Pd7Bi3 (space group C2/m) was studied in r2SCAN, where its interband ε2 at 0.5 eV equals 94, its interband ε2 at 0.75 eV equals 67, its interband ε2 at 1 eV equals 45, its interband ε2 at 1.25 eV equals 35, its interband ε2 at 1.5 eV equals 29 and its interband ε2 at 2 eV equals 24.